Calculated properties

Compound	System	Theory	Mean lattice thermal conductivity in HSE06 at 300 K [W/(m K)]	Lattice thermal conductivity in its worst direction at 300 K by the Boltzmann equation in HSE06 [W/(m K)]	Ratio of the best direction's lattice thermal conductivity to the worst's at 300 K by the Boltzmann equation in HSE06	Mean width of the phonons, as a share of their frequency, at 300 K by the Boltzmann equation in HSE06 [%]	Share of the lattice thermal conductivity that is tunnelling between modes at 300 K by the Boltzmann equation in HSE06 [%]
chalcopyrite MgGeAs₂	temperature: 300	Boltzmann equation in the hybrid HSE06	15.7	15.00	1.14	0.61	1.02